{"compound": "Hf₀.₉Ta₀.₁O₁.₄₉N₀.₃₇/GaN insulator-semiconductor interface", "method": "dielectric-dependent PBE0", "remark": "a learned potential made the glass", "calculated band gap of the dielectric [eV]": 4.579}
{"compound": "Pr₀.₇Be₀.₃O₁.₃₅/InGaAs₂ insulator-semiconductor interface", "method": "dielectric-dependent PBE0", "remark": "a learned potential made the glass; this method failed its lab check; 4f levels left out", "calculated band gap of the dielectric [eV]": 5.475}